{"compound": "rhombohedral Sn4SiGe3", "space_group": "R3m, no. 160", "method": "r2SCAN+rVV10", "unit cell volume (hexagonal axes) [Å³]": 677.6, "number of formula units Z": 3}
{"compound": "tetragonal NaSb", "space_group": "P4/mmm, no. 123", "method": "PET-OMat-S (machine-learned potential)", "unit cell volume (Z = 1) [Å³]": 52.66}